DFT results

trigonal MoVS3Se in P3m1; WC; magnetic moment per formula unit 0.53 μB